Within r2SCAN+rVV10, SrCCl (space group C2/m) is found to have a magnetic moment of 0.00 μB per formula unit.

Within r2SCAN, La5ScTl2 (space group P4/mmm) is found to have a magnetic moment of 0.00 μB/formula unit.

Rb₂SnSb₂ (space group Ibam, #72) was studied in r2SCAN+rVV10, where its net moment equals 0.00 μB/formula unit.

Mn₃Co₃SiP₂ (space group P6̄, #174) was studied in PBE, where its net moment equals 9.98 μB per formula unit.

Within r2SCAN+rVV10, In2TeSe2 (space group R-3m) is found to have a net moment of 0.00 μB/formula unit.

LaInTi₂Sb₂O₁₂ (space group P312, #149) was studied in r2SCAN, where its magnetic moment equals 0.00 μB/formula unit.

Within PBE, CePdBi (space group F-43m) (remark: other calculations of this phase find no net moment) is found to have a net magnetic moment of 0.99 μB/formula unit.

Within r2SCAN+U, FeClF₂ (space group C222₁, #20) is found to have a magnetic moment per formula unit of 0.00 μB.

CuCr₂Se₃Br (space group R3̄m, #166) was studied in r2SCAN, where its total spin moment equals 6.00 μB per formula unit.

strontium metatantalate (space group P3̄, #147) was studied in PBE, where its total magnetic moment per formula unit equals 0.00 μB.

Within r2SCAN, Li₂FeCr₃O₈ (space group Cc, #9) (remark: another spin order may be lower) is found to have a total magnetic moment of 2.00 μB per formula unit.

Ba₆AuZn₂ (space group C2/m, #12) was studied in r2SCAN, where its magnetic moment equals 0.21 μB/formula unit.

Within WC, Cs2LiVI6 (space group P-3m1) (remark: other calculations of this phase find no net moment) is found to have a total spin moment per formula unit of 2.0 μB.

Within PBEsol, Co₃Pd (space group P6̄m2, #187) is found to have a magnetic moment of 5.37 μB per formula unit.

Within HSE06, pyrochlore lanthanum cerate is found to have a total magnetic moment of 0.00 μB/formula unit.

Fe₃IrN (space group Pm3̄m, #221) was studied in rev-vdW-DF2, where its magnetic moment per formula unit equals 7.61 μB.

Within PBEsol+SOC, GdSn (space group Pm3̄m, #221) (remark: another spin order may be lower) is found to have a net moment of 7.13 μB/formula unit.

Within r2SCAN, EuPd2Al (space group Cmcm) is found to have a magnetic moment of 7.02 μB/formula unit.

Within r2SCAN, La₂Mn₃Cu₉P₇ (space group P6̄, #174) is found to have a magnetic moment of 4.8 μB/formula unit.

RbAg₂VBr₆ (space group P1, #1) was studied in r2SCAN+U+rVV10, where its net moment per formula unit equals 2.0 μB.

Within HSE06, La₄Ti₃O₁₂ (space group R3̄, #148) is found to have a net magnetic moment per formula unit of 0.00 μB.

Mg₃MnS₄ (space group P4̄3m, #215) was studied in r2SCAN, where its net magnetic moment equals 0.00 μB per formula unit.

Ba₃CaMgSi₂N₆ (space group Cc, #9) was studied in r2SCAN, where its net magnetic moment equals 0.00 μB/formula unit.

Within r2SCAN, LaPd3Ge2 (space group P6/mmm) is found to have a total spin moment of 0.00 μB/formula unit.

manganese monophosphide (space group Pnma, #62) was studied in PBEsol (remark: other calculations of this phase find no net moment), where its magnetic moment per formula unit equals 1.25 μB.

Within r2SCAN+U, Mg₁₀Ni₃O₁₆ (space group C2/m, #12) is found to have a total spin moment of 0.00 μB/formula unit.

K3Ni2O4 (space group Cmcm) was studied in r2SCAN+U (remark: the magnetic order is undecided), where its total spin moment per formula unit equals 1.00 μB.

rubidium tribromide (space group Cmc2₁, #36) was studied in r2SCAN+rVV10, where its total magnetic moment per formula unit equals 0.00 μB.

titanium(III) oxyfluoride (space group P4₁2₁2, #92) was studied in PBEsol+SOC, where its magnetic moment equals 0.99 μB/formula unit.

FeNiCdPb (space group P4mm) was studied in PBEsol (remark: another spin order may be lower), where its magnetic moment per formula unit equals 2.61 μB.

Within r2SCAN, Pd₂Ni (space group C2/m, #12) is found to have a magnetic moment per formula unit of 1.51 μB.

Within r2SCAN, FeGe₃ (space group P1̄, #2) is found to have a magnetic moment of 0.00 μB per formula unit.